Computed values

crystal	symmetry	functional	result
monoclinic Ag3 O6 Sc1 Y2	C2/m	r2SCAN	lowest zone-center optical phonon frequency (negative if imaginary) 40.02 cm-1; average ε$_∞$ 4.859; polarization-averaged long-wavelength refractive index 2.204
VN3S2Br2	P-1	r2SCAN+rVV10	C$_{11}$ 45.1 GPa; C$_{12}$ 8.5 GPa; C$_{13}$ 13.0 GPa; C$_{22}$ 23.4 GPa; C$_{23}$ 13.5 GPa; C$_{33}$ 28.8 GPa